r2SCAN with HSE06 band edges run on Rb2Cd(SeO3)2 [R-3m, rhombohedral], V_{O} finished: trap level Et − Ev (2+/+) = 0.90 eV, trap depth Ec − Et (2+/+) = 4.54 eV, trap level Et − Ev (+/0) = 2.28 eV, trap depth Ec − Et (+/0) = 3.16 eV, trap level Et − Ev (0/-) = 4.66 eV, trap depth Ec − Et (0/-) = 0.79 eV
HSE06 run on ordered Hf0.25Ti0.75O2 [P-1, triclinic], Al_{Ti}, lattice site 2i, frac. coords [0.23, 0.79, 0.52] finished: trap level Et − Ev (+/-) = 1.00 eV, trap depth Ec − Et (+/-) = 3.05 eV
r2SCAN with HSE06 band edges run on ZnGa2SiAs4 [I-42m, tetragonal], Sn_{Ga} finished: trap level Et − Ev (+/0) = 1.66 eV, trap depth Ec − Et (+/0) = 0.02 eV
DD-RSH-CAM run on BaSm2PtO5 [P4/mbm, tetragonal], Pm_{Sm} (remark: 4f levels left out) finished: trap level Et − Ev (0/-) = 4.07 eV, trap depth Ec − Et (0/-) = 0.78 eV
r2SCAN with HSE06 band edges run on CsNaTiO3 [Cmcm, orthorhombic], F_{O}, site multiplicity 8, Wyckoff letter e, coordinates 0.29 0 0 finished: trap level Et − Ev (+/0) = 4.23 eV, trap depth Ec − Et (+/0) = 0.93 eV
r2SCAN+rVV10 with HSE06 band edges run on GeSiSe3 [C2/m], interstitial H finished: trap level Et − Ev (+/-) = 0.88 eV, trap depth Ec − Et (+/-) = 0.67 eV
r2SCAN with HSE06 band edges run on La2Si2O7 [C2/m], Eu on La's site finished: trap level Et − Ev (+/0) = 0.71 eV, trap depth Ec − Et (+/0) = 5.51 eV, trap level Et − Ev (0/-) = 3.82 eV, trap depth Ec − Et (0/-) = 2.40 eV
r2SCAN with HSE06 band edges run on SrSc2F8 [C2/m, monoclinic], Sr_{Sc} (remark: further charges may be stable) finished: trap level Et − Ev (0/-) = 2.21 eV, trap depth Ec − Et (0/-) = 5.90 eV
PBE0 run on cubic yttrium oxide, F_{O}–H_{i} center finished: trap level Et − Ev (2+/0) = 3.53 eV, trap level Et − Ev (0/-) = 5.75 eV, trap level Et − Ev (-/2-) = 5.88 eV
r2SCAN+rVV10 with HSE06 band edges run on Ag2SnSeS2 [Cmc21, orthorhombic], Sb_{Sn} finished: trap level Et − Ev (+/0) = 0.53 eV, trap depth Ec − Et (+/0) = 0.51 eV, trap level Et − Ev (0/-) = 0.55 eV, trap depth Ec − Et (0/-) = 0.49 eV
HSE06 run on wurtzite ZnTe [P63mc], Li on Zn's site finished: trap level Et − Ev (0/-) = 0.09 eV, trap depth Ec − Et (0/-) = 2.26 eV [expt.: ZnTe (F-43m): defect level above the valence band = 0.061 eV (for Li, acceptor, Zn site)]
HSE06 run on hafnon (hafnium silicate), P_{Si} (remark: some electrons of P_Si(-3) may be the host's own; some electrons of P_Si(-5) may be the host's own; P_Si(-5) may not be converged) finished: trap level Et − Ev (3-/5-) = 6.88 eV, trap depth Ec − Et (3-/5-) = 0.36 eV